DFT results

Q: What does DFT-r2SCAN give for Li6Ag5Cd [#12]?
A: The unit cell volume is 383.0 Å³, the number of formula units Z is 2 and the volume per atom is 15.96 Å³.

Task: estimate the r²SCAN+U result for ZnNi2SeO6 [#8].
Answer: cell volume V 220.2 Å³, number of atoms in the cell 20 and volume per atom 11.01 Å³

Q: What does DFT-r2SCAN give for TaCrGaC [#186]?
A: The unit cell volume (Z = 2) is 105.5 Å³ and the volume per atom is 13.19 Å³.

Task: estimate the PET-MAD-S 1.6 (machine-learned potential) result for Mo2SiC [Imm2].
Answer: unit cell volume (8 atoms) 95.62 Å³

Task: estimate the DFT-r2SCAN result for Ca8AgAl2 [#71].
Answer: cell volume V (22 atoms) 700.0 Å³ and volume per atom 31.82 Å³

Q: What does PBE+D3(BJ) give for NbTe2 [#194]?
A: The unit cell volume (6 atoms) is 153.5 Å³.

Q: What does DFT-r2SCAN give for VRu3 [#44]?
A: The unit cell volume is 107.7 Å³ and the number of formula units Z is 2.

Q: What does MACE-MPA-0 (machine-learned potential) give for AlPd3 [#166]?
A: The cell volume (hexagonal axes, Z = 3) is 180.6 Å³ and the volume per atom is 15.05 Å³.

Task: estimate the HSEsol result for EuIrGe3 [#107].
Answer: unit cell volume 192.7 Å³ and number of atoms in the cell 10

Q: What does r²SCAN+rVV10 give for AsP [#11]?
A: The unit cell volume is 94.12 Å³ and the number of formula units Z is 2.

Task: estimate the DFT-r2SCAN result for Mn2RhPt9 [#123].
Answer: volume of the unit cell 179.6 Å³ and number of atoms in the cell 12

Q: What does DFT-r2SCAN give for MnFe2S4 [C2]?
A: The cell volume is 316.0 Å³ and the number of atoms in the cell is 14.

Task: estimate the DFT-r2SCAN result for KF [#194].
Answer: unit cell volume (8 atoms) 150.1 Å³

Q: What does DFT-PBEsol give for Zr2Rh [#180]?
A: The unit cell volume (18 atoms) is 345.8 Å³.

Q: What does AM05 give for GaAl2BN4 [#121]?
A: The volume of the unit cell (Z = 2) is 150.7 Å³ and the volume per atom is 9.420 Å³.

Q: What does DFT-PBEsol give for HoIn2O4Cl [#123]?
A: The volume of the conventional unit cell (Z = 1) is 122.9 Å³ and the volume per atom is 15.36 Å³.

Q: What does WC give for half-Heusler ScRhTe?
A: The cell volume V (12 atoms) is 243.1 Å³.

Q: What does DFT-PBEsol give for Zn2In3MnS8 [#166]?
A: The unit-cell volume (hexagonal axes, Z = 3) is 849.9 Å³ and the volume per atom is 20.23 Å³.

Task: estimate the DFT-r2SCAN result for AuAgSn4 [#166].
Answer: cell volume (hexagonal axes, Z = 3) 456.4 Å³

Task: estimate the MS2 result for trigonal Te [P3121].
Answer: conventional cell volume (3 atoms) 98.15 Å³

Q: What does PET-OMat-S (machine-learned potential) give for In9SnBi2 [#123]?
A: The volume of the unit cell is 346.3 Å³ and the number of formula units Z is 1.

Task: estimate the EAM (force field) result for ZrCu8 [#139].
Answer: unit cell volume (Z = 2) 222.8 Å³

Q: What does DFT-PBE give for Fe2Co [#69]?
A: The volume of the unit cell is 137.9 Å³ and the number of atoms in the cell is 12.

Task: estimate the DFT-PBEsol result for BaIn6Al2 [#123].
Answer: cell volume (Z = 1) 232.5 Å³